Computed values

Formula & Symmetry & Case & Method & Result \\
\hline
BeZnS$_{2}$ & #33 & - & r2SCAN & Zn-projected mean phonon frequency 155 1/cm; Be-projected mean phonon frequency 488 1/cm; S-projected mean phonon frequency 287 1/cm \\
PdCo$_{2}$Mn & #99 & at 3 GPa & r²SCAN+rVV10 & net magnetic moment μ 1.95 μB/atom \\